[PBEsol+DMFT] TiCo2PtAl2 in Amm2: coefficient of the T-linear term in the electronic heat capacity = 19.710 mJ/(mol K²)
[r2SCAN+rVV10] BaPd2Bi2 in P4/nmm: energy above the convex hull = 0.0 meV atom⁻¹, cohesive energy per atom = 3.94 eV/atom, D(E_F) = 0.53 per eV per atom, unrenormalised electronic heat capacity coefficient = 6.25 mJ/(mol K²), crystal density = 9.79 g/cm³, energy of formation including the spin-orbit interaction = -0.666 eV/atom
[PBEsol+DMFT] TaNbGe in Pnma: coefficient of the T-linear term in the electronic heat capacity = 3.210 mJ/(mol K²)
[DFT-r2SCAN] Cs(NH3)NH2 in Pnma: isochoric molar heat capacity at 50 K = 35.2 J/(mol K), isochoric molar heat capacity at 100 K = 60.8 J/(mol K), isochoric molar heat capacity at 200 K = 89.6 J/(mol K), isochoric molar heat capacity at 298 K = 105.6 J/(mol K), isochoric molar heat capacity at 600 K = 131.2 J/(mol K), isochoric molar heat capacity at 1000 K = 152.8 J/(mol K)